Simulation summary

At the r2SCAN+SOC level, RhTi4 (#166) shows a heat of formation of -0.40 eV/atom. At the r2SCAN level, Au3LaSi2 (#63) shows a heat of formation of -0.60 eV/atom. According to r2SCAN+rVV10, GaTa4Te4S4 (F-43m) has a heat of formation of -0.80 eV/atom. At the r2SCAN level, GeMoZr (#62) shows a heat of formation of -0.65 eV/atom. According to r2SCAN+rVV10, Na5P3O10·6H2O (#2) has a heat of formation of -1.76 eV/atom. Experimentally, Na5P3O10·6H2O (P-1) has a formation enthalpy of -6194.8 kJ/mol for Na5P3O10(H2O)6, or -1.7835 eV/atom (298.15 K). At the r2SCAN level, GeO6Te2 (#14) shows a heat of formation of -1.32 eV/atom. At the r2SCAN level, AgS4Sb2 (#15) shows a heat of formation of -0.18 eV/atom. According to PET-OMat-S (machine-learned potential), Ge2HfNi (#129) has a heat of formation of -0.52 eV/atom. According to HSE06, CsNa2NbO4 (#121) has a heat of formation of -2.28 eV/atom. According to r2SCAN+rVV10, Br8H2KOs (#2) has a heat of formation of -0.52 eV/atom. According to r2SCAN+U+rVV10, Br6CoHg2 (#15) has a heat of formation of -0.54 eV/atom. According to r2SCAN, Y3Rh9Sn3As2 (P-62m) has a heat of formation of -0.82 eV/atom. According to PET-OMat-S (machine-learned potential), AsP5Sn6 (#8) (remark: doubtful: it includes the strain energy of another functional's geometry) has a heat of formation of 0.02 eV/atom. At the r2SCAN level, Ni2O3Zn (#164) shows a heat of formation of -1.28 eV/atom. According to SevenNet-0+D3(BJ) (machine-learned potential), F6NO2Ru (#65) (remark: doubtful: it relaxed to a cell whose proportions differ from the given one's by over 8%) has a heat of formation of -1.26 eV/atom. At the HSE06 level, Ag3Te2 (#99) shows a heat of formation of -0.08 eV/atom. According to rVV10, ReS6TaW (#8) has a heat of formation of -0.93 eV/atom. According to r2SCAN+U, CoMg2O4 (#227) has a heat of formation of -2.06 eV/atom. According to r2SCAN+rVV10, La3PTe2 (#15) has a heat of formation of -1.87 eV/atom. At the r2SCAN level, Cs2F8KPa (#119) shows a heat of formation of -3.63 eV/atom. At the PBEsol level, PSi2Ti6 (#189) shows a heat of formation of -0.92 eV/atom. According to PBEsol+D3(BJ), spinel CdIn2O4 (#227) has a heat of formation of -1.56 eV/atom. According to r2SCAN+rVV10, Cl8Li2OsRb (#2) has a heat of formation of -1.41 eV/atom. At the r2SCAN level, B2O3 (#63) shows a heat of formation of -2.51 eV/atom. Experiment gives B2O3 (hexagonal, P3121) a formation enthalpy of -1273.5 kJ/mol (298 K). According to r2SCAN+D3(BJ), I2SeSr2 (#164) has a heat of formation of -2.27 eV/atom. At the r2SCAN+rVV10 level, CuGeHfSi (#129) (remark: doubtful: it includes the strain energy of another functional's geometry) shows a heat of formation of -0.46 eV/atom. At the HSE06 level, Ga4AlP4Sb (Imm2) shows a heat of formation of -0.45 eV/atom. According to r2SCAN, Ca2O5Sr3 (#11) has a heat of formation of -3.05 eV/atom. At the MACE-MPA-0 (machine-learned potential) level, CaP2GeO6 (R-3) (remark: doubtful: it relaxed to a cell whose proportions differ from the given one's by over 8%) shows a heat of formation of -2.00 eV/atom. At the r2SCAN level, ScHf2Rh (Immm) shows a heat of formation of -0.47 eV/atom. At the r2SCAN+SOC level, Bi3Ga3Se5Te (#8) (remark: doubtful: it includes the strain energy of another functional's geometry) shows a heat of formation of -0.26 eV/atom. According to MACE-MPA-0 (machine-learned potential), As3B2In3P2 (#160) has a heat of formation of 0.19 eV/atom.